Within PET-OMat-S (machine-learned potential), Cu1 Ga1 P1 Pd4 (No. 123) is found to have a unit-cell volume (Z = 1) of 103.1 Å³. ZrRuP (Pnma) was studied in r2SCAN+rVV10, where its cell volume V equals 181.9 Å³, its number of formula units Z equals 4 and its volume per atom equals 15.15 Å³. Ir1 Nb3 Si4 (No. 6) was studied in PET-OMat-S (machine-learned potential), where its volume of the conventional unit cell (8 atoms) equals 121.6 Å³. Within mBEEF, Ge1 Ir2 Si1 Ti2 (No. 187) is found to have a cell volume of 85.90 Å³, a number of formula units Z of 1 and a volume per atom of 14.32 Å³.